First-principles data

compound  space group  system  functional  remark  defect formation energy at mid-gap [eV]
La2MgPtO6  P21/c  interstitial O, in the growth that favours it most  r2SCAN with HSE06 band edges  further charges may be stable  2.88